Q: What does PBE0 give for MgZn3Cd6S2Te8 [P1]?
A: The computed band gap is 2.16 eV.

Task: estimate the M06-HF result for Ga2NP [Pmc2_1, #26].
Answer: computed smallest direct gap 6.332 eV